Simulation summary

Calculations on Bi6GaO12 [R-3] with r2SCAN yield an ω$_{p}$ of 1.40 eV, an rms band velocity at the Fermi level of 1.40 ×10⁵ m/s, a bulk resistivity × electron mean free path of 37.6 ×10⁻¹⁶ Ω m², an ω$_{p}$,min of 1.16 eV, a maximum plasma frequency of 1.50 eV and a ρ × λ (best axis) of 33.9 ×10⁻¹⁶ Ω m². Calculations on MoRhPd [I4mm, no. 107] with r2SCAN yield an ω$_{p}$ of 6.38 eV, an rms band velocity at the Fermi level of 5.00 ×10⁵ m/s, a bulk resistivity × electron mean free path of 6.84 ×10⁻¹⁶ Ω m², an ω$_{p}$,min of 4.46 eV, a maximum plasma frequency of 7.15 eV and a ρ × λ (best axis) of 5.52 ×10⁻¹⁶ Ω m². With r2SCAN, we obtain for Ag$_{2}$Au$_{2}$Zn$_{3}$ [C2/m, no. 12] an ω$_{p}$ of 7.68 eV, an rms band velocity at the Fermi level of 11.7 ×10⁵ m/s, a bulk resistivity × electron mean free path of 10.2 ×10⁻¹⁶ Ω m², an ω$_{p}$,min of 7.28 eV, a maximum plasma frequency of 8.12 eV and a ρ × λ (best axis) of 9.30 ×10⁻¹⁶ Ω m². Calculations on Sc4Ag3Au [P4/mmm] with r2SCAN yield an ω$_{p}$ of 5.17 eV, an rms band velocity at the Fermi level of 5.56 ×10⁵ m/s, a bulk resistivity × electron mean free path of 10.6 ×10⁻¹⁶ Ω m², an ω$_{p}$,min of 4.99 eV, a maximum plasma frequency of 5.26 eV and a ρ × λ (best axis) of 10.0 ×10⁻¹⁶ Ω m². Calculations on LaCuGa$_{6}$ [P4/mmm, no. 123] with r2SCAN yield an ω$_{p}$ of 4.46 eV, an rms band velocity at the Fermi level of 8.27 ×10⁵ m/s, a bulk resistivity × electron mean free path of 21.8 ×10⁻¹⁶ Ω m², an ω$_{p}$,min of 3.40 eV, a maximum plasma frequency of 4.91 eV and a ρ × λ (best axis) of 18.5 ×10⁻¹⁶ Ω m². With r2SCAN, we obtain for Zr$_{2}$Ag [I4/mmm, no. 139] an ω$_{p}$ of 3.86 eV, an rms band velocity at the Fermi level of 4.83 ×10⁵ m/s, a bulk resistivity × electron mean free path of 17.0 ×10⁻¹⁶ Ω m², an ω$_{p}$,min of 3.72 eV, a maximum plasma frequency of 4.12 eV and a ρ × λ (best axis) of 15.7 ×10⁻¹⁶ Ω m². Calculations on Sc5Sb4As [I4/mmm] with r2SCAN yield an ω$_{p}$ of 2.17 eV, an rms band velocity at the Fermi level of 5.64 ×10⁵ m/s, a bulk resistivity × electron mean free path of 61.0 ×10⁻¹⁶ Ω m², an ω$_{p}$,min of 2.15 eV, a maximum plasma frequency of 2.23 eV and a ρ × λ (best axis) of 57.2 ×10⁻¹⁶ Ω m². With r2SCAN, we obtain for Y$_{2}$Zr$_{4}$Al$_{3}$C$_{3}$ [C2/c, no. 15] an ω$_{p}$ of 2.63 eV, an rms band velocity at the Fermi level of 3.72 ×10⁵ m/s, a bulk resistivity × electron mean free path of 27.2 ×10⁻¹⁶ Ω m², an ω$_{p}$,min of 1.54 eV, a maximum plasma frequency of 3.12 eV and a ρ × λ (best axis) of 19.7 ×10⁻¹⁶ Ω m². With r2SCAN+rVV10, we obtain for Ti$_{3}$Se$_{2}$ [I4/mmm, no. 139] an ω$_{p}$ of 2.96 eV, an rms band velocity at the Fermi level of 4.02 ×10⁵ m/s, a bulk resistivity × electron mean free path of 23.4 ×10⁻¹⁶ Ω m², an ω$_{p}$,min of 0.75 eV, a maximum plasma frequency of 3.59 eV and a ρ × λ (best axis) of 15.9 ×10⁻¹⁶ Ω m². Calculations on Ba$_{5}$Ag$_{2}$ [C2/c, no. 15] with r2SCAN yield an ω$_{p}$ of 1.45 eV, an rms band velocity at the Fermi level of 1.94 ×10⁵ m/s, an ω$_{p}$,min of 1.24 eV and a maximum plasma frequency of 1.69 eV. Calculations on Mg$_{2}$Zn$_{4}$Ga$_{3}$ [P$\bar{1}$, no. 2] with r2SCAN yield an ω$_{p}$ of 6.70 eV, an rms band velocity at the Fermi level of 10.4 ×10⁵ m/s, a bulk resistivity × electron mean free path of 12.2 ×10⁻¹⁶ Ω m², an ω$_{p}$,min of 5.85 eV, a maximum plasma frequency of 7.28 eV and a ρ × λ (best axis) of 10.7 ×10⁻¹⁶ Ω m². Calculations on LaPtAu [C2/m] with r2SCAN yield an ω$_{p}$ of 3.80 eV, an rms band velocity at the Fermi level of 4.88 ×10⁵ m/s, a bulk resistivity × electron mean free path of 17.8 ×10⁻¹⁶ Ω m², an ω$_{p}$,min of 3.23 eV, a maximum plasma frequency of 4.06 eV and a ρ × λ (best axis) of 15.7 ×10⁻¹⁶ Ω m².